{"formula": "Ti₃Ru", "sg": "Cmcm, No. 63", "xc": "DFT (PBEsol)", "cell volume V (Z = 4) [Å³]": 242.5, "volume per atom [Å³]": 15.16}
{"formula": "Sr₂Nb₂S₇", "sg": "Cmc2₁, No. 36", "xc": "DFT (PBEsol)", "cell volume V [Å³]": 1002, "number of formula units Z": 4}
{"formula": "Na₂Ti₂As₂O", "sg": "I4/mmm, No. 139", "xc": "revPBE+D3", "cell volume V [Å³]": 238.1, "number of formula units Z": 2}
{"formula": "alpha-Fe2O3", "sg": "R-3c", "xc": "rigid-ion Morse (force field)", "cell volume V (hexagonal axes, 30 atoms) [Å³]": 285.1, "volume per atom [Å³]": 9.504}
{"formula": "ScIn2AlN4", "sg": "Cmmm", "xc": "DFT (r2SCAN)", "cell volume V [Å³]": 181.8, "number of formula units Z": 2}
{"formula": "GeCO₄", "sg": "I4̄, No. 82", "xc": "MACE-MPA-0 (machine-learned potential)", "cell volume V [Å³]": 141.1, "number of atoms in the cell": 12}
{"formula": "Rb2Zn3(SeO3)4", "sg": "P21/c", "xc": "DFT-LDA", "cell volume V (Z = 4) [Å³]": 1351, "volume per atom [Å³]": 16.08}
{"formula": "Fr₄ZnSb₂", "sg": "R3̄m, No. 166", "xc": "r2SCAN+SOC", "cell volume V (hexagonal axes, 21 atoms) [Å³]": 1162, "volume per atom [Å³]": 55.33}
{"formula": "SeP₂O₆F₂", "sg": "P3̄, No. 147", "xc": "HSE06+D3", "cell volume V (Z = 1) [Å³]": 144.7}
{"formula": "Cd₂Hg₂SSeTe₂", "sg": "Amm2, No. 38", "xc": "Stillinger-Weber (force field)", "cell volume V [Å³]": 478.9, "number of atoms in the cell": 16}
{"formula": "Ga₄P₂AsSb", "sg": "P3m1, No. 156", "xc": "mBEEF", "cell volume V [Å³]": 184.3, "number of atoms in the cell": 8}
{"formula": "GaAl₃P₄", "sg": "P4̄3m, No. 215", "xc": "DFT (PBEsol)", "cell volume V [Å³]": 163.1, "number of formula units Z": 1}
{"formula": "AlIn2Ga9Se12", "sg": "P31m", "xc": "PBE+D3(BJ)", "cell volume V (24 atoms) [Å³]": 612.4}
{"formula": "Hg₂CdSeS₂", "sg": "Cmc2₁, No. 36", "xc": "r2SCAN+rVV10", "cell volume V [Å³]": 636.0, "number of atoms in the cell": 24}
{"formula": "HfMo2N3", "sg": "P-3m1", "xc": "PET-OMat-S (machine-learned potential)", "cell volume V (Z = 1) [Å³]": 63.97}
{"formula": "RbCd₂P₃", "sg": "Imm2, No. 44", "xc": "DFT (r2SCAN)", "cell volume V [Å³]": 300.4, "number of formula units Z": 2}